DFT results

Crystal  Symmetry  Method  Remark  Result
Ti2ZnAl  P4/mmm  DFT (r2SCAN)  -  shear modulus 73 GPa; modulus of elasticity in tension 182 GPa
La2NHTe  I-4m2  DFT (r2SCAN)  without LO-TO splitting  top zone-centre optical mode 1002 1/cm
Sr2CaScSe4  P2/m  r2SCAN+rVV10  -  Drude plasma energy ħΩ_p 2.86 eV; root-mean-square Fermi velocity 5.16 ×10⁵ m/s; ρλ 31.3 ×10⁻¹⁶ Ω m²; minimum plasma energy ħω_p 2.66 eV; largest intraband plasma frequency 3.15 eV; ρλ product along the best axis 25.8 ×10⁻¹⁶ Ω m²
Al(100) grown on ZnGa2O4(100), fit 4  -  r2SCAN+rVV10  -  minimum distance across the interface d_min 1.77 Å; interfacial dipole -0.210 eV
Tl2Cd(CO3)2  R-3m  r2SCAN+rVV10 shifted to the HSE06 gap  -  static refractive index n(0) 1.94; electronic dielectric constant 3.78; optical constant n at 589 nm 1.99; long-wavelength birefringence 0.202; Δn at 589 nm 0.220; Abbe number (νd) 29
Sc2ZrCuO  P4/mmm  DFT (r2SCAN)  -  density of states at the Fermi level 0.46 per eV per atom
NiSi2(111) grown on BaAg5(0001)  -  r2SCAN+rVV10  -  work of separation 1.96 J/m2; minimum distance across the interface d_min 2.50 Å; contact potential difference V_CPD 0.52 eV
Pnnm FeP2(101) on R-3m LaCuO2(01-12)  -  r2SCAN+rVV10 with HSE06 band edges  -  valence band discontinuity ΔEv (positive if higher in the film) 0.33 eV; conduction band discontinuity ΔEc (positive if higher in the film) -1.87 eV
BaO4  P2/m  r2SCAN-L  -  reflectivity at 589 nm 12.40 %; optical constant n at 589 nm 0.486; optical constant k at λ = 589 nm 0.104; optical constant n at 193 nm 1.581; optical constant k at λ = 193 nm 0.595
Fr2MgSe2  Ibam  hybrid DFT (HSE06)  -  calculated smallest direct gap 3.12 eV; calculated band-gap energy (incl. SOC) 2.77 eV; calculated spin-orbit-corrected direct band-gap energy 3.05 eV
YSnF7  P2_1  DFT (r2SCAN)  -  powder d_eff 0.08 pm/V; maximum second-order NLO coefficient d for co-polarized fundamental and SH waves 0.11 pm/V; Miller's ratio 0.049 pm/V
LaAu6Zn6  Immm  DFT (r2SCAN)  -  Vzz at the La nucleus -3.05 ×10²¹ V/m²; magnitude of e²qQ/h at the La site 15.2 MHz; highest La NQR frequency 3.25 MHz